DFT results

r2SCAN+D3(BJ) predicts that monoclinic MoSeTe (space group C2/m) has a volume of the unit cell of 281.3 Å³ and a number of atoms in the cell of 12. SG4 gives Ti2NbZn (space group Cmmm) a cell volume of 128.2 Å³ and a number of atoms in the cell of 8. PBEsol gives Ge5Sn3 (space group R3m) a cell volume (hexagonal axes) of 653.1 Å³ and a number of formula units Z of 3. r2SCAN predicts that tetragonal SrAu3Ge (space group P4mm) has a cell volume of 110.8 Å³ and a number of formula units Z of 1.